Experiment gives undoped GaCuTe2 (chalcopyrite, I-42d) a band gap of 1.2 eV (300 K). Cd replacing Ga in chalcopyrite GaCuTe$_2$ in I-42d (1 of 10 replaced) was studied in r2SCAN+D4, where its calculated widest band gap in the vicinity of the Fermi level equals 0.790 eV and its calculated HOMO-LUMO gap equals 0.000 eV.
Within r2SCAN meta-GGA, ThNi4Cd in F-43m is found to have a DOS(E$_F$) (with SOC) of 0.40 per eV per atom.
Ba4Zn2As3P in Cm was studied in DFT (PBEsol), where its lowest q = 0 optical phonon frequency ν$_{opt}$ (minus sign if imaginary) equals 64.21 cm⁻¹.
C$_3$H$_{10}$N$_{10}$O$_2$ in P-1 was studied in HSE06 hybrid DFT, where its calculated electronic band gap equals 4.39 eV.
BaPbOS in Pca21 was studied in r2SCAN+rVV10, where its calculated electronic band gap equals 2.41 eV.
RhFe$_2$Br$_8$ in Cm was studied in r2SCAN+U+rVV10, where its density of states effective mass for electrons equals 10 m_e, its effective density of states in the conduction band at room temperature equals 8.1e+20 per cm³, its E(next same-spin CB) − E(lowest CB) equals 0.01 eV, its hole effective mass equals 22 m_e, its m$_h$* (DOS) equals 11 m_e and its effective density of states in the valence band at room temperature equals 9.7e+20 per cm³.
Ni$_4$Si$_3$ in I4/mmm was studied in r2SCAN meta-GGA, where its magnetic moment per atom equals 0.00 μ_B/atom.
Within r2SCAN meta-GGA, ErCu4Ag in F-43m is found to have an imaginary part of the interband dielectric function at 3 eV of 8.8 and an imaginary part of the interband dielectric function at 5 eV of 5.2.
Within r2SCAN meta-GGA, TiFe2Co5 in I4/mmm is found to have a spectral reflectance R(λ) at 450 nm of 60 %, a spectral reflectance R(λ) at 550 nm of 56 %, a spectral reflectance R(λ) at 633 nm of 53 % and a spectral reflectance R(λ) at 650 nm of 53 %.
Within r2SCAN meta-GGA, Si5Sn in P3m1 (remark: without LO-TO splitting) is found to have a top zone-centre optical mode of 493 cm⁻¹.
Within Boltzmann equation in the hybrid HSE06, ScGa(BO3)2 in R-3 (temperature: 300) is found to have an average lattice thermal conductivity at room temperature (HSE06) of 13.6 W m-1 K-1, a smallest principal value of the HSE06 BTE lattice thermal conductivity tensor at room temperature of 12.31 W m-1 K-1, a lattice thermal conductivity anisotropy ratio κ$_{max}$/κ$_{min}$ at room temperature (BTE, HSE06) of 1.16, a mean ratio of phonon linewidth to phonon frequency at room temperature from the Boltzmann equation with HSE06 force constants of 1.18 % and a fractional contribution of the wave-like channel to κ$_{ph}$ at room temperature (BTE, HSE06 force constants) of 2.56 %.
Within DFT (PBEsol), Pd$_4$Cr in I4/m (remark: not the ground state) is found to have an average volume per atom of 14.3 Å^3/atom.
GaLa$_6$Si$_2$ in Immm was studied in r2SCAN meta-GGA, where its average QTAIM atomic volume of La equals 29.6 Å^3, its average QTAIM atomic volume of Ga equals 38.0 Å^3 and its average QTAIM atomic volume of Si equals 28.6 Å^3.
Within HISS, vanadium replacing Mo in Al$_4$MoTi in I-4m2 (1 of 4 replaced) is found to have a mean density of states in a window of roughly ±0.4 eV centred on E$_F$ of 0.330 states/eV per atom.
Within HSE06+SOC, mobile electrons in Ti$_7$Ba$_2$O$_{16}$ in R-3 (remark: The electrons are so heavy that they may hop rather than move in bands, which the calculation assumes) is found to have a (PF/τ)_max (300 K) of 18 ×10¹⁰ W/(m K² s), a (PF/τ)_max (600 K) of 25 ×10¹⁰ W/(m K² s) and a (PF/τ)_max (900 K) of 27 ×10¹⁰ W/(m K² s).
Within r2SCAN+U, SrCrIrO6 in P312 (remark: without LO-TO splitting) is found to have a top zone-centre optical mode of 698 cm⁻¹.
F-43m gallium antimonide (110) with a P6$_3$/mmc osmium(10-10) overlayer was studied in r2SCAN+rVV10, where its closest atomic contact across the interface equals 2.46 Å and its interfacial dipole energy equals 1.07 eV.
Within r2SCAN meta-GGA, GaIrNiFe in F-43m (remark: elastically unstable) is found to have an elastic stiffness constant C$_{11}$ of 137 GPa, an elastic stiffness constant C$_{12}$ of 248 GPa and an elastic stiffness constant C$_{44}$ of 109 GPa.
Within r2SCAN+SOC, free holes in orthorhombic Cu$_2$GeSe$_3$ (remark: The undoped crystal's own electrons and holes change the coefficient by 10 μV/K or more up to 10²¹ per cm³ at 300 K, up to 10²¹ at 600 K and up to 10²¹ at 900 K, and the second set's often at heavier doping and lower temperature too. Those values, of which some even have their sign reversed, hang on the overlap, and on giving electrons and holes the same relaxation time. r2SCAN can close a real gap) is found to have a Seebeck coefficient at 600 K and a carrier concentration of 1e+18 cm⁻³ of -8 μV K⁻¹, a Seebeck coefficient at 600 K and a carrier concentration of 1e+19 cm⁻³ of -7 μV K⁻¹, a Seebeck coefficient at 600 K and a carrier concentration of 1e+20 cm⁻³ of 1 μV K⁻¹ and a Seebeck coefficient at 600 K and a carrier concentration of 1e+21 cm⁻³ of 46 μV K⁻¹.
InPd$_{12}$Sb$_3$ in P4/mmm was studied in r2SCAN meta-GGA, where its plasma energy ħω_p equals 3.26 eV, its Fermi velocity v$_F$ (rms) equals 3.60 ×10⁵ m/s, its resistivity–mean free path product (ρλ) equals 18.6 ×10⁻¹⁶ Ω m², its minimum plasma frequency equals 2.66 eV, its plasma frequency along the direction where it is highest equals 3.52 eV and its product of bulk resistivity and mean free path (ρ$_{0λ}$) along the optimal axis equals 15.8 ×10⁻¹⁶ Ω m².
Ni$_6$WSb in Pmm2 was studied in r2SCAN meta-GGA, where its DOS at E$_F$ equals 0.66 per eV per atom.
Within r2SCAN meta-GGA, Al$_5$Pd$_6$ in Immm is found to have an imaginary part of the interband dielectric function at 0.5 eV of 101, an imaginary part of the interband dielectric function at 0.75 eV of 54, an imaginary part of the interband dielectric function at 1 eV of 30, an imaginary part of the interband dielectric function at 1.25 eV of 17, an imaginary part of the interband dielectric function at 1.5 eV of 12 and an imaginary part of the interband dielectric function at 2 eV of 7.1.
InAl3As4 in P-43m was studied in r2SCAN meta-GGA, where its average volume per atom equals 24.1 Å^3/atom.
Lu$_2$SrS$_4$ in Fd-3m was studied in DFT (PBEsol), where its lowest q = 0 optical phonon frequency ν$_{opt}$ (minus sign if imaginary) equals 50.11 cm⁻¹, its relative permittivity ε$_r$ (electronic contribution, averaged over directions) equals 5.258, its n$_{avg}$ (long-wavelength limit, mean over directions) equals 2.293 and its signed birefringence (n$_ε$ − n$_ω$) equals 0.000.